Ba5OS4 (I4) by r²SCAN+rVV10 → barium 5p occupation number per atom 6.0, normalized first moment of the occupied Ba 5p projected density of states about the VBM -11.46 eV, oxygen 2p occupation number per atom 5.4, normalized first moment of the occupied O 2p projected density of states about the VBM -0.66 eV, sulfur 3p occupation number per atom 5.5, normalized first moment of the occupied S 3p projected density of states about the VBM -0.78 eV
Lu3CmS6 (P21/m) by r2SCAN meta-GGA → net magnetic moment 0.00 μB per formula unit
Cs4H2BrF (Imma) by r²SCAN+rVV10 → average volume of cesium atoms by Bader partitioning 40.5 Å3, average volume of hydrogen atoms by Bader partitioning 21.9 Å3, average volume of bromine atoms by Bader partitioning 43.3 Å3, average volume of fluorine atoms by Bader partitioning 21.0 Å3
Cu2BaSbAs (P4/nmm), Sb-121 Moessbauer spectrometry by r2SCAN meta-GGA → Sb IS vs. InSb 1.25 mm/s, quadrupolar coupling constant at the Sb nucleus -2.29 mm/s, principal EFG component Vzz at the Sb site 5.23 ×10²¹ V/m², (Vxx − Vyy)/Vzz at the Sb site 0.00
Sr(AsF6)2 (Pm-3m) by r2SCAN meta-GGA → conduction-band density-of-states effective mass 0.81 m₀, 300 K effective density of conduction-band states NC 1.8e+19 cm⁻³, gap to the next-higher conduction band 0.84 eV, valence-band hole effective mass 6.5 m₀, DOS effective mass m*_DOS (holes) 4.3 m₀, valence band effective density of states Nv at room temperature 2.2e+20 cm⁻³
Ir2Al5 (Cccm) by r2SCAN meta-GGA → ρλ figure of merit along the worst transport axis 39.3 ×10⁻¹⁶ Ω m²
In2Ba3O6 (I4/mmm) by r2SCAN meta-GGA → conduction-band density-of-states effective mass 0.41 m₀, 300 K effective density of conduction-band states NC 6.5e+18 cm⁻³, gap to the next-higher conduction band 1.56 eV, valence-band hole effective mass 1.0 m₀, DOS effective mass m*_DOS (holes) 2.3 m₀, valence band effective density of states Nv at room temperature 8.5e+19 cm⁻³
In5CuPtBa (Imm2) by r2SCAN meta-GGA → mean net atomic charge of Ba from Bader analysis 1.27 e, mean net atomic charge of Pt from Bader analysis -1.36 e, mean net atomic charge of Cu from Bader analysis -0.52 e, mean net atomic charge of In from Bader analysis 0.12 e
Rb2CsTcO4 (I-4) by r²SCAN+D3(BJ) → lowest ω_opt(Γ) (< 0 if imaginary) 49.57 cm^-1, average electronic part of the relative permittivity 3.161, orientationally averaged refractive index in the long-wavelength limit 1.778
AuCu2Hf3 (P4mm) by r2SCAN meta-GGA → net spin moment with SOC 0.36 μB per formula unit
PdTiSi (Pnma), Pd/Ti site exchange, charge: 0 by r2SCAN meta-GGA → total energy change on exchanging the positions of two nearby atoms 2.31 eV
PdFeTa2 (P4/mmm) by r2SCAN meta-GGA → tantalum 5d occupation number per atom 4.0, occupied Ta 5d band center relative to the Fermi level -2.60 eV, iron 3d occupation number per atom 6.8, occupied Fe 3d band center relative to the Fermi level -2.22 eV, palladium 4d occupation number per atom 9.2, occupied Pd 4d band center relative to the Fermi level -3.85 eV
RbNpP2O8 (P-3) by r2SCAN meta-GGA → conduction-band effective mass 25.00 m₀
DyYGeCl2 (P3m1) by r²SCAN+rVV10 → formation enthalpy -1.96 eV atom⁻¹
C6H9BrN2O6P2 (P-1) by r²SCAN+rVV10 → formation energy relative to the convex hull 213 meV per atom, cohesive energy (E_coh) 4.70 eV atom⁻¹, mass density 2.07 g cm⁻³
CuYAs2 (P4/nmm) by r2SCAN meta-GGA → wavelength of the reflectance dip 490 nm, reflectivity at the dip 38 %
ordered Ta0.5Nb0.5Ir3 (P4/mmm) by r2SCAN meta-GGA → ε″ (interband, 0.5 eV) 6.2, ε″ (interband, 0.75 eV) 20, ε″ (interband, 1 eV) 31, ε″ (interband, 1.25 eV) 36, ε″ (interband, 1.5 eV) 24, ε″ (interband, 2 eV) 37
Cu9Ca2Sr (R-3m), -1% biaxial strain in the (0001) plane by r2SCAN meta-GGA → average volume per atom 16.2 A^3/atom
MoRuCu (I4mm) by r²SCAN+SOC → density of states within about 0.2 eV of the Fermi energy 0.892 states/eV per atom
Au2AgPd4 (P1) by r2SCAN meta-GGA → ρλ figure of merit along the worst transport axis 18.0 ×10⁻¹⁶ Ω m²
Hg2BiCsBr8 (P-1) by r²SCAN+rVV10 → principal EFG component Vzz at the Cs site -6.16 ×10²¹ V/m², (Vxx − Vyy)/Vzz at the Cs site 0.32, magnitude of the Cs quadrupole coupling constant 0.511 MHz, highest-frequency Cs NQR line 0.108 MHz, principal EFG component Vzz at the Bi site -13.0 ×10²¹ V/m², (Vxx − Vyy)/Vzz at the Bi site 0.44
Sr2Si3Al (P-6m2) by HSE06 hybrid DFT → bulk modulus 52 GPa
Ti2VPdN (P4/mmm) by r2SCAN meta-GGA → volume-normalized absorption cross section of a small nanosphere in water (400–700 nm) 13 μm²/μm³, volume-normalized absorption cross section of a small nanosphere in water (700–1350 nm) 3.9 μm²/μm³
GaSc4PSe2 (P2/m) by r2SCAN meta-GGA → G-modulus 51.8 GPa, Young's modulus 129 GPa, Poisson ratio 0.24, mass density 4.50 g cm⁻³, inverse volume compressibility 83.3 GPa, universal anisotropy index A^U 0.62
PdCu3Au4 (P4/mmm) by the RPA on formation and cohesion (on r²SCAN's orbitals) → RPA cohesive energy 3.41 eV atom⁻¹, compound formation energy from RPA total energies -0.10 eV atom⁻¹
In2Au6Ag (C2/m) by OFR2 → density of states within about 0.2 eV of the Fermi energy 0.310 states/eV per atom
Al7Ag (R-3m) by r2SCAN meta-GGA → density of states within about 0.4 eV of the Fermi energy 0.331 states/eV per atom
spinel V2GaO4 by r2SCAN meta-GGA (remark: the magnetic order is undecided) → maximum local magnetic moment 1.78 Bohr magnetons, Js 0.00 T, absolute value of the spin polarization at EF 0.00 %
InCuNi14 (Amm2) by r2SCAN meta-GGA → average volume per atom 11.2 A^3/atom
α-TaBiO4, O(i) center by r²SCAN with HSE06 band edges → 0–0 transition energy for hole capture starting from charge state -1 2.51 eV, relaxation energy for hole capture in charge state -1 1.92 eV
La2O3 (0001) (A-type sesquioxide structure) covered by Sn (100) by r²SCAN+rVV10 → equilibrium interface separation deq 2.46 Å
Ta3W4 (C2/m), no spin by r2SCAN meta-GGA → mass density 18.22 g cm⁻³, cohesive energy (E_coh) 8.04 eV atom⁻¹, electronic DOS g(EF) 0.605 per eV per atom